Computed values

1. triclinic AuBr<sub>2</sub>S<sub>2</sub>Se<sub>4</sub> (space group P-1): r²SCAN+rVV10 formation energy 0.0 eV per atom
2. tetragonal Ga<sub>2</sub>MgSrZn (space group I-4m2): PET-OMAD-S (machine-learned potential) shear modulus (Hill average) 28.16 GPa, Young's modulus (Hill average) 70.29 GPa, elastic constant C11 73.23 GPa, elastic constant C12 29.31 GPa, elastic constant C13 34.83 GPa, elastic constant C33 74.82 GPa
3. tetragonal F<sub>6</sub>MnRb<sub>2</sub>Sb (space group I4/mmm): r²SCAN+U magnetic moment 0.0 μB per atom
4. trigonal O<sub>6</sub>SbScTi (space group P-31c), Al dopant on a Ti site (Al<sub>Ti</sub>): r²SCAN with HSE06 band edges (remark: further charges may be stable) transition level above valence band (0/-1) 1.17 eV, transition level below conduction band (0/-1) 3.27 eV